DFT results

BaPdS2 [Cmcm, No. 63], substitutional Co impurity at the Pd site (CoPd), in the growth limit that most favours this defect / r2SCAN+rVV10 with HSE06 band edges (remark: further charges may be stable) / defect formation energy ΔHD,q (q = +1, EF = EV): -0.39 eV / defect formation energy ΔHD,q (q = 0, EF = EV): 0.22 eV / defect formation energy ΔHD,q (q = -1, EF = EV): 2.17 eV